DFT results

r2SCAN+rVV10 gives orthorhombic intermetallic La5RuBi2 (Pnma) a La–Ru nearest-neighbor distance of 2.79 Å and a La–Bi nearest-neighbor distance of 3.32 Å.
r2SCAN+rVV10 gives CH6N2 (P21/c) a H–N nearest-neighbor distance of 1.02 Å and a C–H nearest-neighbor distance of 1.09 Å.
r²SCAN predicts that monoclinic intermetallic La2Pt (C2/m) has a La–Pt nearest-neighbor distance of 2.95 Å.
r²SCAN predicts that RbMnAtO6 (P312) has a Mn–O nearest-neighbor distance of 1.90 Å, an At–O nearest-neighbor distance of 2.01 Å and a Rb–O nearest-neighbor distance of 2.89 Å.
r²SCAN gives tetragonal mercury aluminum sulfide (HgAl2S4) (I-4) an Al–S nearest-neighbor distance of 2.26 Å and a Hg–S nearest-neighbor distance of 2.56 Å.
r²SCAN gives rhombohedral intermetallic SrCuAl2 (R3m) a Cu–Al nearest-neighbor distance of 2.48 Å and a Sr–Cu nearest-neighbor distance of 3.20 Å.
r2SCAN+rVV10 gives C16H18ClNO3 (P-1) a H–O nearest-neighbor distance of 0.97 Å, a H–N nearest-neighbor distance of 1.05 Å, a C–H nearest-neighbor distance of 1.08 Å, a C–O nearest-neighbor distance of 1.23 Å, a nearest-neighbour C–C distance of 1.36 Å and a H–Cl nearest-neighbor distance of 2.01 Å.
r²SCAN gives hexagonal intermetallic TaMoCo6 (P-6m2) a nearest-neighbour Co–Co distance of 2.44 Å, a Mo–Co nearest-neighbor distance of 2.55 Å and a Ta–Co nearest-neighbor distance of 2.55 Å.
r²SCAN predicts that monoclinic Cs(UO2)2(C2O4)2(OH)·H2O (P2_1/m) has a H–O nearest-neighbor distance of 0.97 Å, a C–O nearest-neighbor distance of 1.25 Å, a U–O nearest-neighbor distance of 1.78 Å and a Cs–O nearest-neighbor distance of 3.11 Å.
r²SCAN predicts that tetragonal lanthanum scandium rhodium antimonide (La2ScRh3Sb4) (P-4m2) has a Rh–Sb nearest-neighbor distance of 2.61 Å, a Sc–Sb nearest-neighbor distance of 2.81 Å and a La–Sb nearest-neighbor distance of 3.46 Å.
r²SCAN predicts that monoclinic intermetallic Y2Pd4Au3 (C2/m) has a nearest-neighbour Au–Au distance of 2.76 Å, a Pd–Au nearest-neighbor distance of 2.78 Å and an Y–Pd nearest-neighbor distance of 2.80 Å.
r²SCAN predicts that tetragonal intermetallic CuAg2Zn (P4mm) has a Cu–Zn nearest-neighbor distance of 2.50 Å, a Cu–Ag nearest-neighbor distance of 2.70 Å and an Ag–Zn nearest-neighbor distance of 2.74 Å.
r2SCAN+rVV10 predicts that monoclinic francium indium bromide (FrIn4Br5) (C2/m) has an In–Br nearest-neighbor distance of 3.11 Å and a Fr–Br nearest-neighbor distance of 3.62 Å.
r2SCAN+U gives Tl2MgFeF6 (Immm) a Mg–F nearest-neighbor distance of 2.01 Å, a Fe–F nearest-neighbor distance of 2.09 Å and a Tl–F nearest-neighbor distance of 2.88 Å.
r²SCAN gives Sc4Cr2Al3C3 (C2/c) a Cr–C nearest-neighbor distance of 1.99 Å, a Sc–C nearest-neighbor distance of 2.24 Å and a nearest-neighbour Al–Al distance of 2.64 Å.
r2SCAN+rVV10 predicts that tetragonal rubidium ytterbium cadmium arsenide (Rb2YbCdAs2) (P-4m2) has a Cd–As nearest-neighbor distance of 2.85 Å, an Yb–As nearest-neighbor distance of 2.85 Å and a Rb–As nearest-neighbor distance of 3.62 Å.